{"formula": "magnesium palladium indium silicide (Mg2Pd5InSi2)", "sg": "P4/mbm", "xc": "DFT (r2SCAN)", "wavelength of the dip in R(λ) [nm]": 610, "reflectance at the local minimum of the reflection spectrum [%]": 51}